DFT results

C2H2AgClN2S2 (P212121) | r2SCAN + spin-orbit coupling | spin splitting of the valence band: 0.00 meV | spin-orbit-induced spin splitting in the conduction band: 0.00 meV
CsBiHgTe3 (No. 63) | r2SCAN shifted to the HSE06 gap + spin-orbit coupling | computed absorption onset energy minus bandgap: 0.37 eV | lowest photon energy with direct absorption coefficient α_dir ≥ 10 μm⁻¹: 1.31 eV | optical absorption coefficient for vertical transitions at a wavelength of 589 nm: 35 per μm | ideal solar conversion efficiency of a 0.5 micron thick PV cell without phonon-assisted absorption: 13.8 %
Sc3Pd2Ga4 (No. 12) | r2SCAN meta-GGA | electric field gradient Vzz at Pd: 6.66 ×10²¹ V/m² | η of the EFG at Pd: 0.19 | Pd quadrupolar coupling constant CQ (absolute value): 106 MHz | highest ν_NQR(Pd): 31.7 MHz
Rb3VO(CO3)(O2)2 (Cm), at 300 K | r2SCAN meta-GGA | lattice thermal conductivity (kL): 0.79 W/(m·K) | lattice contribution to thermal conductivity in the isotopically pure limit: 0.79 W/(m·K) | lattice thermal conductivity at a grain size of 100 nm: 0.69 W/(m·K) | phonon thermal diffusivity: 0.43 mm²/s | CV/V: 1.84 MJ/(m³ K)
Cs2GeOSeS (C2/m) | r2SCAN+rVV10 | E_hull: 17 meV atom⁻¹ | cohesive energy Ec: 3.78 eV atom⁻¹ | theoretical density: 4.08 g/cm^3
BiMn2O2(PO4) (No. 62) | r2SCAN+U | root mean square displacement (RMSD) of Bi along the crystallographic a axis at 298 K: 0.084 angstrom | rms displacement u_rms of Bi along [010] at T = 298 K: 0.083 angstrom | square root of the c-axis mean-square displacement (MSD) of Bi at 298 K: 0.087 angstrom | root mean square displacement (RMSD) of Mn along the crystallographic a axis at 298 K: 0.102 angstrom | rms displacement u_rms of Mn along [010] at T = 298 K: 0.090 angstrom | square root of the c-axis mean-square displacement (MSD) of Mn at 298 K: 0.080 angstrom
La14YZr (No. 123) | r2SCAN meta-GGA | La 5d electron count per atom (filled states): 2.4 | occupied La 5d band center relative to the Fermi level: -0.91 eV | La 4f electron count per atom (filled states): 0.1 | occupied La 4f band center relative to the Fermi level: -0.57 eV | Y 4d electron count per atom (filled states): 1.7 | occupied Y 4d band center relative to the Fermi level: -0.76 eV
FePTe (No. 14) | r2SCAN meta-GGA | effective mass of electrons: 1.80 m0
KLi3Mn4F12 (No. 204) | r2SCAN+U | η of the EFG at Mn: 0.00 | Mn quadrupolar coupling constant CQ (absolute value): 7.91 MHz | highest ν_NQR(Mn): 2.37 MHz | electric field gradient Vzz at F: 5.01 ×10²¹ V/m² | η of the EFG at F: 0.66
TaCo2B3 (No. 62) | r2SCAN meta-GGA | bulk modulus B: 290 GPa
CaCo3(P2O7)2 (No. 14) | r2SCAN+U shifted to the HSE06 gap | long-wavelength limit of the optical refractive index n∞: 1.70 | high-frequency dielectric constant ε∞: 2.89 | refractive index at 589 nm: 1.72 | birefringence in the long-wavelength limit: 0.018 | birefringence Δn at 589 nm: 0.019 | Abbe number (νd): 63
Cs3In2I5 (No. 12) | HSEsol | computed bandgap: 3.11 eV